First-principles data

Compound & Space group & Theory & Result \\
\hline
Lu4Ir7Ge6 & Im-3m & r2SCAN & EFG tensor eigenvalue Vzz for Lu 38.2 ×10²¹ V/m²; EFG asymmetry parameter η at the Lu site 0.00; abs(CQ) for Lu 3226 MHz; highest pure quadrupole resonance frequency of lutetium 691 MHz; EFG asymmetry parameter η at the Ge site 0.00 \\
SrRhP & P2_13 & r2SCAN & EFG tensor eigenvalue Vzz for P 1.94 ×10²¹ V/m²; EFG asymmetry parameter η at the P site 0.00 \\